First-principles data

Ca5Rh2Bi [I4/mcm]
functional: r2SCAN
energy above hull (E_hull): 0.0 meV per atom
E_coh: 3.54 eV per atom
electronic DOS g(E_F): 0.45 per eV per atom
unenhanced Sommerfeld coefficient γ: 8.56 mJ/(mol K²)
ρ_calc: 4.63 g cm⁻³
formation energy per atom including spin-orbit coupling: -0.585 eV per atom

Er3Cu4Sn4 [C2/m]
functional: r2SCAN
remark: 4f levels left out
energy above hull (E_hull): 17 meV per atom
electronic DOS g(E_F): 0.21 per eV per atom
unenhanced Sommerfeld coefficient γ: 5.3 mJ/(mol K²)
ρ_calc: 9.25 g cm⁻³
formation energy per atom including spin-orbit coupling: -0.542 eV per atom

CaAuInAl [Amm2]
functional: r2SCAN
energy above hull (E_hull): 37 meV per atom
E_coh: 3.50 eV per atom
electronic DOS g(E_F): 0.28 per eV per atom
unenhanced Sommerfeld coefficient γ: 2.68 mJ/(mol K²)
ρ_calc: 7.24 g cm⁻³
formation energy per atom including spin-orbit coupling: -0.645 eV per atom

Zr4RhCu [P4/mmm]
functional: r2SCAN
energy above hull (E_hull): 25 meV per atom
E_coh: 5.70 eV per atom
electronic DOS g(E_F): 0.61 per eV per atom
unenhanced Sommerfeld coefficient γ: 8.58 mJ/(mol K²)
ρ_calc: 7.58 g cm⁻³

CoNiCu(100) surface [P4/nmm], slab thickness = 3.7 Å
functional: PBEsol+DMFT
Sommerfeld coefficient: 59.46 mJ/(mol K²)

PdAsSe [P21/c]
functional: r2SCAN
energy above hull (E_hull): 19 meV per atom
E_coh: 3.53 eV per atom
electronic DOS g(E_F): 0.42 per eV per atom
unenhanced Sommerfeld coefficient γ: 2.97 mJ/(mol K²)
ρ_calc: 7.22 g cm⁻³
experiment: PdAsSe (kalungaite, Pa-3): density = 7.59 g/cm³ (calculated from X-ray cell, natural mineral)

Ni2Si, (100) film, about 8 Å thick, with Pd for the outermost Ni
functional: PBEsol+DMFT
Sommerfeld coefficient: 2.559 mJ/(mol K²)

Ni3PtS4 [Fmmm]
functional: PBEsol+DMFT
Sommerfeld coefficient: 15.288 mJ/(mol K²)

LaAg2Sn [P63/mmc]
functional: r2SCAN
energy above hull (E_hull): 107 meV per atom
E_coh: 3.67 eV per atom
electronic DOS g(E_F): 0.81 per eV per atom
unenhanced Sommerfeld coefficient γ: 7.60 mJ/(mol K²)
ρ_calc: 8.13 g cm⁻³
formation energy per atom including spin-orbit coupling: -0.437 eV per atom

Mg2NiWO6 [R3]
functional: r2SCAN+U
isochoric molar heat capacity at 50 K: 18 J/(mol K)
isochoric molar heat capacity at 100 K: 63 J/(mol K)
isochoric molar heat capacity at 200 K: 142 J/(mol K)
isochoric molar heat capacity at 298 K: 185 J/(mol K)
isochoric molar heat capacity at 600 K: 229 J/(mol K)
isochoric molar heat capacity at 1000 K: 242 J/(mol K)

ε-FeSi [P213]
functional: r2SCAN
vibrational entropy at 50 K: 1.0 J/(mol K)
vibrational entropy at 100 K: 7.2 J/(mol K)
vibrational entropy at 200 K: 25.4 J/(mol K)
vibrational entropy at 298 K: 41.0 J/(mol K)
vibrational entropy at 600 K: 72.8 J/(mol K)
vibrational entropy at 1000 K: 97.6 J/(mol K)
experiment: standard entropy = 11 cal/(mol K) (298 K)

Ti3Nb3Ga2 [R32]
functional: a learned potential, harmonic, on a structure that the potential relaxed and DFT didn't
upper-to-lower edge frequency ratio of the lowest phonon band gap (machine-learning potential, 1 if no gap): 1.09
zero-point energy from a machine-learned potential: 30.0 meV per atom
S_vib (298 K, MLIP): 267.2 J/(mol K)

Sc2FeAgC [P4/mmm]
functional: r2SCAN
energy above hull (E_hull): 29 meV per atom
E_coh: 5.02 eV per atom
electronic DOS g(E_F): 0.34 per eV per atom
unenhanced Sommerfeld coefficient γ: 4.00 mJ/(mol K²)
ρ_calc: 5.61 g cm⁻³

B19 MoRh [Pmma]
functional: PBEsol+DMFT
Sommerfeld coefficient: 4.062 mJ/(mol K²)

Mg3RhAg2 [P4/mmm]
functional: PBEsol+DMFT
Sommerfeld coefficient: 4.182 mJ/(mol K²)

amorphous iron-nickel-boron (35 at.% Fe, 30 at.% Ni and 35 at.% B)
functional: r2SCAN
remark: a learned potential made the glass
vibrational entropy at 300 K: 2.68 k_B per atom
zero point energy E_ZP: 57.8 meV per atom

RhSn2 [I4/mcm]
functional: PBEsol+DMFT
Sommerfeld coefficient: 2.910 mJ/(mol K²)

WNbCSi [Pmm2]
functional: PBEsol+DMFT
Sommerfeld coefficient: 4.424 mJ/(mol K²)

NiAg4Al5 [P3m1], -3% biaxial strain in the (0001) plane
functional: PBEsol+DMFT
Sommerfeld coefficient: 9.62 mJ/(mol K²)

Ba2MnNbS6 [R-3m]
functional: r2SCAN
energy above hull (E_hull): 48 meV per atom
E_coh: 4.73 eV per atom
electronic DOS g(E_F): 0.20 per eV per atom
unenhanced Sommerfeld coefficient γ: 4.8 mJ/(mol K²)
ρ_calc: 4.41 g cm⁻³

Ni14CuGe [Amm2]
functional: r2SCAN
energy above hull (E_hull): 47 meV per atom
E_coh: 4.57 eV per atom
electronic DOS g(E_F): 1.05 per eV per atom
unenhanced Sommerfeld coefficient γ: 39.7 mJ/(mol K²)
ρ_calc: 9.26 g cm⁻³

Ti2PdC [P63/mmc]
functional: r2SCAN
energy above hull (E_hull): 46 meV per atom
E_coh: 6.03 eV per atom
electronic DOS g(E_F): 0.84 per eV per atom
unenhanced Sommerfeld coefficient γ: 7.96 mJ/(mol K²)
ρ_calc: 6.80 g cm⁻³

CoNi2Cd [P4/mmm]
functional: PBEsol+DMFT
Sommerfeld coefficient: 84.04 mJ/(mol K²)

PtAlO4 [I41md]
functional: r2SCAN
isochoric molar heat capacity at 50 K: 7.2 J/(mol K)
isochoric molar heat capacity at 100 K: 28.8 J/(mol K)
isochoric molar heat capacity at 200 K: 72.6 J/(mol K)
isochoric molar heat capacity at 298 K: 101.4 J/(mol K)
isochoric molar heat capacity at 600 K: 133.8 J/(mol K)
isochoric molar heat capacity at 1000 K: 143.4 J/(mol K)

Zr2NiSi [P21/m]
functional: r2SCAN
energy above hull (E_hull): 47 meV per atom
E_coh: 5.90 eV per atom
electronic DOS g(E_F): 0.81 per eV per atom
unenhanced Sommerfeld coefficient γ: 7.64 mJ/(mol K²)
ρ_calc: 6.40 g cm⁻³

Zr3Pd [Pm-3n]
functional: PBEsol+DMFT
Sommerfeld coefficient: 13.816 mJ/(mol K²)

TaSiAs [P4/nmm]
functional: PBEsol
frequency of the lowest Γ-point optical mode (negative values denote imaginary frequencies): 93.70 cm^-1
mean coefficient of linear thermal expansion at room temperature: 7.045 ppm/K
linear thermal expansivity normal to the c-axis at room temperature: 7.206 ppm/K
c-axis coefficient of thermal expansion (CTE) at room temperature: 6.724 ppm/K
Grüneisen parameter at room temperature: 1.567
isobaric heat capacity at room temperature: 67.92 J/(mol K)

VWO4 [Pbcn]
functional: r2SCAN+U
energy above hull (E_hull): 51 meV per atom
electronic DOS g(E_F): 0.06 per eV per atom
unenhanced Sommerfeld coefficient γ: 0.78 mJ/(mol K²)
ρ_calc: 7.79 g cm⁻³
density of states at the Fermi energy including spin-orbit interaction: 0.05 per eV per atom

Hf5Si4 [P41212]
functional: r2SCAN, quasi-harmonic to first order, at constant pressure, with the electrons' part, if any
heat capacity at constant pressure at room temperature (r2SCAN): 207.9 J/(mol K)

ZrCo3Ge2 [C2/m]
functional: r2SCAN
energy above hull (E_hull): 71 meV per atom
E_coh: 4.93 eV per atom
electronic DOS g(E_F): 0.49 per eV per atom
unenhanced Sommerfeld coefficient γ: 6.96 mJ/(mol K²)
ρ_calc: 8.25 g cm⁻³

Ir2CoNi [C2/m], uniaxially strained by +1.5% along [100]
functional: PBEsol+DMFT
Sommerfeld coefficient: 35.088 mJ/(mol K²)

NbRh2Zn [I4/mmm]
functional: r2SCAN
energy above hull (E_hull): 0.0 meV per atom
E_coh: 5.29 eV per atom
electronic DOS g(E_F): 0.34 per eV per atom
unenhanced Sommerfeld coefficient γ: 3.20 mJ/(mol K²)
ρ_calc: 10.38 g cm⁻³